DFT results

| Crystal | Space group | Functional | Remark | Result |
|---|---|---|---|---|
| In3B2Sb5 | I-4m2 | PET-OMat-S (machine-learned potential) | - | unit cell volume 565.1 Å³; number of formula units Z 2 |
| KAg3Cd(CN)6 | P312 | r²SCAN | - | unit-cell volume (17 atoms) 337.8 Å³; volume per atom 19.87 Å³ |
| NiVAs2 | Pmn21 | CHGNet 0.3.0 (machine-learned potential) | doubtful: it relaxed to a cell whose proportions differ from the given one's by over 8% | volume of the unit cell (Z = 2) 120.1 Å³ |
| InGaS2 | P-6m2 | LDA | - | cell volume 180.2 Å³; number of formula units Z 2; volume per atom 22.52 Å³ |
| CoPd5 | R32 | PET-OMat-S (machine-learned potential) | - | unit cell volume (hexagonal axes, Z = 3) 265.8 Å³ |
| PtSiS | Pca21 | r2SCAN+rVV10 | - | unit cell volume (12 atoms) 194.4 Å³ |
| AgCuCdSnSeS3 | P1 | HSE06 | - | volume of the conventional unit cell (Z = 1) 191.3 Å³; volume per atom 23.91 Å³ |
| CrH2 | Fm-3m | SevenNet-l3i5 (machine-learned potential) | not the ground state | unit cell volume (12 atoms) 69.29 Å³ |
| Pd5Hg3 | Cmmm | r²SCAN | - | volume of the unit cell 269.6 Å³; number of atoms in the cell 16 |
| K2CdPu3O12 | P-1 | r2SCAN+U | - | cell volume V 301.5 Å³; number of formula units Z 1 |
| Ge5Si3 | P-4m2 | MACE-MPA-0 (machine-learned potential) | - | cell volume V (8 atoms) 177.0 Å³ |
| Zr2AuAl3 | R-3m | r²SCAN | - | unit cell volume (hexagonal axes, 18 atoms) 318.0 Å³; volume per atom 17.67 Å³ |